First-principles data

r²SCAN predicts that M-fergusonite SmNbO$_4$ has an EFG tensor eigenvalue V$_{zz}$ for Nb of -10.3 ×10²¹ V/m², a Nb quadrupolar asymmetry parameter η$_Q$ of 0.37, a magnitude of the Nb quadrupole coupling constant of 79.7 MHz and a max. NQR freq. (Nb) of 13.1 MHz.
r²SCAN gives V$_5$C$_2$ (C2/c) an EFG tensor eigenvalue V$_{zz}$ for C of 0.92 ×10²¹ V/m² and a C quadrupolar asymmetry parameter η$_Q$ of 0.41.
r²SCAN predicts that ScZrCS (P$\bar{6}$m2) has an EFG tensor eigenvalue V$_{zz}$ for Sc of -0.31 ×10²¹ V/m², a Sc quadrupolar asymmetry parameter η$_Q$ of 0.00, a magnitude of the Sc quadrupole coupling constant of 1.66 MHz, a max. NQR freq. (Sc) of 0.356 MHz, an EFG tensor eigenvalue V$_{zz}$ for Zr of 1.18 ×10²¹ V/m² and a Zr quadrupolar asymmetry parameter η$_Q$ of 0.00.
r²SCAN+rVV10 gives Cs$_2$HfSeS$_2$ (Cmcm) an EFG tensor eigenvalue V$_{zz}$ for Cs of -5.34 ×10²¹ V/m², a Cs quadrupolar asymmetry parameter η$_Q$ of 0.97, a magnitude of the Cs quadrupole coupling constant of 0.443 MHz, a max. NQR freq. (Cs) of 0.085 MHz, an EFG tensor eigenvalue V$_{zz}$ for Hf of 14.7 ×10²¹ V/m² and a Hf quadrupolar asymmetry parameter η$_Q$ of 0.35.
r²SCAN+rVV10 gives C$_{11}$H$_{14}$Ag$_2$I$_3$NS$_2$ (P$\bar{1}$) an EFG tensor eigenvalue V$_{zz}$ for N of -6.02 ×10²¹ V/m², a N quadrupolar asymmetry parameter η$_Q$ of 0.21, a magnitude of the N quadrupole coupling constant of 2.98 MHz and a max. NQR freq. (N) of 2.39 MHz.
r²SCAN predicts that RaSrO$_2$ (R$\bar{3}$m) has an EFG tensor eigenvalue V$_{zz}$ for O of -0.103 ×10²¹ V/m², an O quadrupolar asymmetry parameter η$_Q$ of 0.00, a magnitude of the O quadrupole coupling constant of 0.064 MHz and a max. NQR freq. (O) of 0.019 MHz.
r²SCAN predicts that FeCrGeSe$_4$ (P4$_1$22) has an EFG tensor eigenvalue V$_{zz}$ for Ge of -1.10 ×10²¹ V/m², a Ge quadrupolar asymmetry parameter η$_Q$ of 0.73, a magnitude of the Ge quadrupole coupling constant of 5.21 MHz and a max. NQR freq. (Ge) of 0.831 MHz.
r²SCAN+U predicts that Mg$_{30}$NiAlO$_{32}$ (P4/mmm) has an EFG tensor eigenvalue V$_{zz}$ for Ni of -20.1 ×10²¹ V/m², a Ni quadrupolar asymmetry parameter η$_Q$ of 0.00, a magnitude of the Ni quadrupole coupling constant of 78.8 MHz, a max. NQR freq. (Ni) of 39.4 MHz, an EFG tensor eigenvalue V$_{zz}$ for Al of -4.12 ×10²¹ V/m² and an Al quadrupolar asymmetry parameter η$_Q$ of 0.00.
r²SCAN gives Fe$_4$CoAl (P4/mmm) an EFG tensor eigenvalue V$_{zz}$ for Co of -1.65 ×10²¹ V/m², a Co quadrupolar asymmetry parameter η$_Q$ of 0.00, a magnitude of the Co quadrupole coupling constant of 16.8 MHz, a max. NQR freq. (Co) of 3.60 MHz, an EFG tensor eigenvalue V$_{zz}$ for Al of -0.41 ×10²¹ V/m² and an Al quadrupolar asymmetry parameter η$_Q$ of 0.00.
r²SCAN+rVV10 gives C$_{17}$H$_{15}$ClN$_2$O$_5$ (P$\bar{1}$) an EFG tensor eigenvalue V$_{zz}$ for Cl of 34.1 ×10²¹ V/m², a Cl quadrupolar asymmetry parameter η$_Q$ of 0.15, a magnitude of the Cl quadrupole coupling constant of 67.4 MHz and a max. NQR freq. (Cl) of 33.8 MHz.
r²SCAN+U gives TlZnMoF$_6$ (Imma) an EFG tensor eigenvalue V$_{zz}$ for Tl of -12.2 ×10²¹ V/m², a Tl quadrupolar asymmetry parameter η$_Q$ of 0.25, an EFG tensor eigenvalue V$_{zz}$ for Zn of -3.66 ×10²¹ V/m², a Zn quadrupolar asymmetry parameter η$_Q$ of 0.18, a magnitude of the Zn quadrupole coupling constant of 10.8 MHz and a max. NQR freq. (Zn) of 3.21 MHz.
r²SCAN predicts that UPtGe (Pnma) has an EFG tensor eigenvalue V$_{zz}$ for Ge of 3.91 ×10²¹ V/m², a magnitude of the Ge quadrupole coupling constant of 18.5 MHz and a max. NQR freq. (Ge) of 3.08 MHz.
r²SCAN predicts that Zr$_4$Cu$_2$S (C2/m) has an EFG tensor eigenvalue V$_{zz}$ for Cu of -4.07 ×10²¹ V/m², a Cu quadrupolar asymmetry parameter η$_Q$ of 0.39, a magnitude of the Cu quadrupole coupling constant of 21.6 MHz, a max. NQR freq. (Cu) of 11.1 MHz, an EFG tensor eigenvalue V$_{zz}$ for S of -0.75 ×10²¹ V/m² and a S quadrupolar asymmetry parameter η$_Q$ of 0.85.
r²SCAN predicts that Ca$_4$TiN$_4$ (P$\bar{1}$) has an EFG tensor eigenvalue V$_{zz}$ for Ti of -3.56 ×10²¹ V/m², a Ti quadrupolar asymmetry parameter η$_Q$ of 0.44, a magnitude of the Ti quadrupole coupling constant of 21.2 MHz and a max. NQR freq. (Ti) of 4.46 MHz.
r²SCAN gives MgNi$_2$Ir (Cmmm) an EFG tensor eigenvalue V$_{zz}$ for Mg of -1.44 ×10²¹ V/m², a Mg quadrupolar asymmetry parameter η$_Q$ of 0.77, a magnitude of the Mg quadrupole coupling constant of 6.93 MHz, a max. NQR freq. (Mg) of 1.90 MHz, an EFG tensor eigenvalue V$_{zz}$ for Ni of -2.22 ×10²¹ V/m² and a Ni quadrupolar asymmetry parameter η$_Q$ of 0.07.
r²SCAN gives La2Y3Pt4 (P21/c) an EFG tensor eigenvalue V$_{zz}$ for La of 7.12 ×10²¹ V/m², a magnitude of the La quadrupole coupling constant of 35.4 MHz and a max. NQR freq. (La) of 7.58 MHz.
r²SCAN predicts that MoAgZn$_2$ (P4/mmm) has an EFG tensor eigenvalue V$_{zz}$ for Mo of 1.11 ×10²¹ V/m², a Mo quadrupolar asymmetry parameter η$_Q$ of 0.00, a magnitude of the Mo quadrupole coupling constant of 0.588 MHz, a max. NQR freq. (Mo) of 0.177 MHz, an EFG tensor eigenvalue V$_{zz}$ for Ag of 3.56 ×10²¹ V/m² and an Ag quadrupolar asymmetry parameter η$_Q$ of 0.00.
r²SCAN predicts that SrCaCuGe$_2$Si (Fmmm) has an EFG tensor eigenvalue V$_{zz}$ for Sr of 0.62 ×10²¹ V/m², a Sr quadrupolar asymmetry parameter η$_Q$ of 0.81, a magnitude of the Sr quadrupole coupling constant of 4.56 MHz, a max. NQR freq. (Sr) of 0.718 MHz, an EFG tensor eigenvalue V$_{zz}$ for Ca of 0.22 ×10²¹ V/m² and a Ca quadrupolar asymmetry parameter η$_Q$ of 0.32.
r²SCAN predicts that Sr$_2$RhGa$_3$ (P6$_3$/mmc) has an EFG tensor eigenvalue V$_{zz}$ for Ga of -8.25 ×10²¹ V/m², a Ga quadrupolar asymmetry parameter η$_Q$ of 0.09, a magnitude of the Ga quadrupole coupling constant of 34.1 MHz and a max. NQR freq. (Ga) of 17.1 MHz.
r²SCAN gives HfPd$_3$Zn$_2$ (P$\bar{3}$m1) an EFG tensor eigenvalue V$_{zz}$ for Hf of -2.01 ×10²¹ V/m², a Hf quadrupolar asymmetry parameter η$_Q$ of 0.00, a magnitude of the Hf quadrupole coupling constant of 164 MHz and a max. NQR freq. (Hf) of 35.1 MHz.
r²SCAN predicts that PdPtAu$_4$ (Amm2) has an EFG tensor eigenvalue V$_{zz}$ for Pd of 0.51 ×10²¹ V/m², a magnitude of the Pd quadrupole coupling constant of 8.16 MHz and a max. NQR freq. (Pd) of 2.45 MHz.
r²SCAN predicts that GdY2Rh2PdTl3 (Amm2) has an EFG tensor eigenvalue V$_{zz}$ for Rh of 10.6 ×10²¹ V/m², a Rh quadrupolar asymmetry parameter η$_Q$ of 0.36, an EFG tensor eigenvalue V$_{zz}$ for Pd of 3.04 ×10²¹ V/m², a Pd quadrupolar asymmetry parameter η$_Q$ of 0.45, a magnitude of the Pd quadrupole coupling constant of 48.5 MHz and a max. NQR freq. (Pd) of 14.0 MHz.
r²SCAN predicts that CaYAuSe3 (Cmcm) has an EFG tensor eigenvalue V$_{zz}$ for Ca of -1.12 ×10²¹ V/m², a Ca quadrupolar asymmetry parameter η$_Q$ of 0.71, a magnitude of the Ca quadrupole coupling constant of 1.11 MHz, a max. NQR freq. (Ca) of 0.225 MHz, an EFG tensor eigenvalue V$_{zz}$ for Y of 3.36 ×10²¹ V/m² and an Y quadrupolar asymmetry parameter η$_Q$ of 0.20.
r²SCAN predicts that Ca$_4$SiN$_4$ (P2$_1$/c) has an EFG tensor eigenvalue V$_{zz}$ for Si of 1.47 ×10²¹ V/m² and a Si quadrupolar asymmetry parameter η$_Q$ of 0.73.